DFT results

formula  space group  functional  spin moment per Eu atom [Bohr magnetons]
CdEuGeSe₄  Ama2  RPBE  6.86